First-principles data

(001) O5 V4 surface (I4/m)
functional: r2SCAN
γ_surf: 1.23 J m⁻²

(211) Ba3 O12 Sc2 Te2 surface (Pn-3m)
functional: r2SCAN
remark: may be polar
γ_surf: 1.42 J m⁻²

KCuTe (P63/mmc), (10-10) surface
functional: r²SCAN+rVV10
γ_surf: 0.52 J m⁻²

(001) Cu1 Nb1 Sn1 surface (Pnma), thickness t = 11.8 Å
functional: HSE06
remark: doubtful: it includes the strain energy of another functional's geometry
γ_surf: 1.60 J m⁻²

(10-14) As2 La1 Mn2 Nd1 Te2 surface (P3m1)
functional: r²SCAN+rVV10
remark: may be polar
γ_surf: 0.61 J m⁻²

Rb8Na16Sb8Se31S (Cm), (021) surface
functional: r2SCAN
γ_surf: 0.26 J m⁻²

(101) Cu2 Se3 Si1 Te1 Zn1 surface (P1)
functional: r2SCAN
γ_surf: 0.41 J m⁻²

(011) Al1 K2 Li1 P2 surface (Ibam), P termination above K
functional: r2SCAN
γ_surf: 0.60 J m⁻²

(001) Cu3 O4 surface (P-1)
functional: r²SCAN+U+rVV10
γ_surf: 0.61 J m⁻²

(11-22) hexagonal molybdenum monophosphide surface
functional: r2SCAN
γ_surf: 2.23 J m⁻²

(100) Ba1 Ge3 Pt1 surface (I4mm), thickness t = 9.1 Å
functional: HSE06
remark: doubtful: it includes the strain energy of another functional's geometry
γ_surf: 0.78 J m⁻²

HfIrAs (Pnma), (110) surface
functional: r²SCAN+rVV10
γ_surf: 1.77 J m⁻²

(0001) In1 Mg2 surface (P-62m)
functional: r2SCAN
γ_surf: 0.65 J m⁻²

(110) Ga2 Hf3 Ta1 surface (Fmm2)
functional: r2SCAN
γ_surf: 2.21 J m⁻²

AuSn4 (I41/a), (110) surface, 4.4 Å film
functional: PBEsol
γ_surf: 0.51 J m⁻²

(010) lutetium disilicate surface (P2_1/c), thickness t = 10.6 Å
functional: SevenNet-l3i5 (machine-learned potential)
γ_surf: 1.03 J m⁻²